We ran r²SCAN on ordered Mg0.5Zn0.5O (space group Pna2_1) (600 K) and found that its grain-interior phonon thermal conductivity parallel to a at 100 nm grain size is 6.3 W/(m·K), its phonon thermal conductivity in the b direction inside one 100 nm grain is 6.2 W/(m·K) and its intragranular κ_lat along the c axis (grain size 100 nm) is 8.1 W/(m·K).